Formula & Symmetry & Theory & Result \\
\hline
monoclinic lutetium tantalum selenide LuTaSe4 & P2/c & hybrid DFT (HSE06) & cell volume V 293.4 Å³; number of atoms in the cell 12 \\
orthorhombic hafnium titanium silicide HfTiSi4 & Amm2 & MACE-MPA-0 (machine-learned potential) & unit cell volume 182.7 Å³; number of formula units Z 2; volume per atom 15.23 Å³ \\
monoclinic SrCa2O6 & C2 & DFT (r2SCAN) & unit cell volume (18 atoms) 243.9 Å³ \\
monoclinic PdNi3TiZrHfAs4 & Pm & DFT (r2SCAN) & unit cell volume (Z = 1) 175.0 Å³ \\
Li2ZrN2 & P-3m1 & DFT (r2SCAN) & conventional cell volume 50.50 Å³; number of atoms in the cell 5; volume per atom 10.10 Å³ \\
cubic Ni4AuIn intermetallic & F-43m & DFT-PBE & volume of the conventional unit cell (Z = 4) 324.2 Å³; volume per atom 13.51 Å³ \\
orthorhombic hafnium tantalum carbide HfTa2C3 & Immm & r²SCAN+rVV10 & volume of the unit cell 137.2 Å³; number of atoms in the cell 12 \\
cubic palladium telluride PdTe2 & Pa-3 & DFT (r2SCAN) & unit cell volume 296.5 Å³; number of atoms in the cell 12; volume per atom 24.71 Å³ \\
AlCrAsO6 & P-31c & r²SCAN+U & unit cell volume 164.0 Å³; number of atoms in the cell 18 \\
monoclinic Lu4PAsBi2 & P2/m & hybrid DFT (HSE06) & unit cell volume 206.5 Å³; number of formula units Z 1 \\
rhombohedral CaZnSn2 intermetallic & R3m & DFT (r2SCAN) & unit cell volume (hexagonal axes) 640.3 Å³; number of atoms in the cell 24; volume per atom 26.68 Å³ \\
orthorhombic MoTeSe & Pnnm & HSE06+D3 & volume of the conventional unit cell (Z = 4) 250.8 Å³ \\
paramelaconite (Cu4O3) & - & r²SCANh & cell volume V 329.8 Å³; number of atoms in the cell 28; volume per atom 11.78 Å³ \\
orthorhombic strontium mercury sulfide SrHgS2 & Pnma & DFT (r2SCAN) & conventional cell volume 419.2 Å³; number of formula units Z 4 \\
orthorhombic HfGe3O8 & Cmmm & DFT-PBEsol & cell volume V (Z = 2) 244.4 Å³ \\
orthorhombic sodium copper oxide NaCuO2 & Pmmn & r²SCAN+U & unit-cell volume (Z = 2) 87.84 Å³ \\
Co8Fe4SnSi3 & Pm-3m & r²SCAN-L & unit cell volume 185.5 Å³; number of formula units Z 1; volume per atom 11.60 Å³ \\
monoclinic Co2PdNi3 intermetallic & P2/m & MACE-MPA-0 (machine-learned potential) & unit cell volume (Z = 1) 70.95 Å³ \\
cubic strontium calcium molybdenum oxide Sr2CaMoO6 & Fm-3m & DFT-PBE & volume of the unit cell 573.8 Å³; number of formula units Z 4; volume per atom 14.35 Å³ \\
cubic LaPb3 intermetallic & Pm-3m & DFT-PBE & conventional cell volume 122.9 Å³; number of formula units Z 1 \\
Ba2Mg5Ag4 & Fmmm & DFT (r2SCAN) & cell volume V 1171 Å³; number of atoms in the cell 44 \\
CoTi & Pm-3m & DFT (r2SCAN) & volume of the conventional unit cell (Z = 1) 26.65 Å³ \\
Pt5Au & P4/mmm & DFT (r2SCAN) & unit cell volume (6 atoms) 93.85 Å³; volume per atom 15.64 Å³ \\
layered TiLiO2 & - & DFT-PBEsol & volume of the unit cell (hexagonal axes, Z = 3) 106.3 Å³; volume per atom 8.855 Å³ \\
triclinic gadolinium copper oxide Gd3CuO6 & P-1 & DFT (r2SCAN) & unit-cell volume (10 atoms) 133.6 Å³ \\
Fe2CoMn2 & I4mm & PET-OMat-S (machine-learned potential) & unit cell volume 112.6 Å³; number of atoms in the cell 10 \\
orthorhombic indium palladium bismuth antimonide InPd4Bi2Sb & Imm2 & N12 & volume of the conventional unit cell (Z = 2) 337.3 Å³ \\
NbOF3 & Imm2 & r²SCAN+D4 & volume of the conventional unit cell 131.0 Å³; number of atoms in the cell 10 \\
tetragonal lead fluoride PbF4 & I41/amd & DFT (r2SCAN) & volume of the unit cell (Z = 4) 264.6 Å³; volume per atom 13.23 Å³ \\
orthorhombic hafnium manganese germanide Hf2Mn3Ge4 & Fmmm & DFT-PBEsol & unit cell volume 531.7 Å³; number of formula units Z 4; volume per atom 14.77 Å³ \\
Na2CdSnS4 & I-4 & r²SCAN+rVV10 & conventional cell volume (16 atoms) 413.9 Å³; volume per atom 25.87 Å³ \\
Y2PtAg & P4/mmm & DFT-PBEsol & volume of the conventional unit cell (Z = 1) 86.91 Å³; volume per atom 21.73 Å³ \\